Formula, Space group, System, Functional, Remark, VBM depth below vacuum [eV]
red mercury(II) iodide(114) surface, -, "outermost layer I, subsurface Hg, from the bulk band edges", HSE06, -, 6.9
NdPO4, P6222, "(11-20) surface, ending in half a plane of O over half a plane of O, half a plane of Nd2P2, half a plane of O, 2 O, half a plane of O and NdP, from the bulk band edges", HSE06, 4f levels left out, 8.6
La3WO7(001) surface, #11, "outermost layer a half-occupied layer of O, subsurface O and O, from the bulk band edges", r2SCAN+U, -, 3.8
SiNBr, P21/c, (100) surface, r2SCAN+rVV10, -, 6.9
MgInGaF6(0001) surface, #149, "outermost layer a half-occupied layer of In, subsurface 3 F, from the bulk band edges", HSE06, -, 6.5
MgZn3S4(110) surface, #215, "outermost layer Zn2S2, subsurface MgZnS2, from the bulk band edges", HSE06, -, 7.1
SrTeF6(010) surface, #12, 9.5 Å slab, HISS+SOC, -, 7.6
ScSb3Te6, C2/m, (001) surface, r2SCAN+rVV10, -, 5.0
antimony(III) sulfide (Sb2S3), #12, "(001) surface plane, outermost layer S, subsurface S and Sb, from the bulk band edges", r2SCAN+rVV10, -, 6.1
CuNbF6, Fm-3m, "(100) surface, ending in F over CuNbF4, from the bulk band edges", r²SCAN, -, 5.2
C26H20N4O18Tb2(001) surface, #2, "outermost layer O (out of HO), subsurface HN (out of H2N), H (out of H2N), C, C, H (out of HO) and C, from the bulk band edges", HSE06, 4f levels left out, 7.7
NaAg3O2, Ibam, "(011) surface, ending in half a plane of Na over O, from the bulk band edges", HSE06, -, 4.4